Simulation summary

With PBEsol+DMFT, we obtain for Zr2Ti2GeSi in P4mm an electronic heat capacity coefficient γ of 15.942 mJ/(mol K²). With r²SCAN, we obtain for LaSc4Si4 (lanthanum scandium silicide) in P212121 an energy above hull of 28 meV/atom, a cohesive energy of 5.12 eV/atom, a states at Fermi level of 0.72 per eV per atom, an unenhanced Sommerfeld coefficient of 15.21 mJ/(mol K²) and a density of 3.84 g/cm³. Calculations on intermetallic VRuCoNi in Pmmm with PBEsol+DMFT yield an electronic heat capacity coefficient γ of 16.964 mJ/(mol K²). Experimentally, Al2SiO5 (P-1) has a linear thermal expansion coefficient of 9.2 10⁻⁶/K (kyanite), a bulk modulus of 191.3 GPa (kyanite, 298 K) and a heat capacity of 121.71 J/(mol K) (kyanite, 298 K). Experimentally, Al2SiO5 (andalusite, Pnnm) has a Grüneisen parameter of 1.283 (298 K). Calculations on kyanite (Al2SiO5) with first-order quasi-harmonic phonons in HSE06 (with r2SCAN's k-mesh correction) yield a mean linear thermal expansion at 300 K by HSE06 of 5.5 10⁻⁶/K, a mean linear thermal expansion from 300 to 1000 K by HSE06 of 7.4 10⁻⁶/K, a mean Grüneisen parameter at 300 K by HSE06 of 1.10, a thermal pressure coefficient at 300 K by HSE06 of 3.03 MPa/K, a Reuss bulk modulus at 300 K by HSE06 of 182.3 GPa and a heat capacity at constant pressure at 300 K by HSE06 of 123.2 J/(mol K).